Calculated properties

gallium(III) nitride | Tersoff (force field) | unit cell volume (4 atoms) 45.52 Å³
C2 Hf1 Ta1 (space group #160) | DFT-PBEsol | cell volume (hexagonal axes, 12 atoms) 141.8 Å³